DFT results

Within vdW-DF2, GeSiO₄ (C222₁) is found to have a unit cell volume of 343.5 Å³ and a number of formula units Z of 4.
Ga3SiCP3 (Pm) was studied in PBEsol, where its unit cell volume equals 136.9 Å³ and its number of formula units Z equals 1.
Within PBE, Zr₂SiGe (Pmmm) is found to have a unit cell volume of 75.53 Å³ and a number of formula units Z of 1.
Within PBEsol, HHgOF (Pmn2₁) is found to have a unit cell volume (8 atoms) of 98.90 Å³ and a volume per atom of 12.36 Å³.
Within MACE-MPA-0 (machine-learned potential), CdZn₃Se₂Te₂ (R3m) is found to have a unit cell volume (hexagonal axes) of 679.3 Å³ and a number of formula units Z of 3.
Sr₄Sb₃AsH₄ (Cm) was studied in r²SCAN, where its unit cell volume (24 atoms) equals 611.9 Å³ and its volume per atom equals 25.50 Å³.
Within PBE, GaVMoO₇ (P1) is found to have a unit cell volume of 669.0 Å³ and a number of atoms in the cell of 20.
Within r²SCAN, Ni₆GeP₂ (P6̄2c) is found to have a unit cell volume of 201.2 Å³ and a number of formula units Z of 2.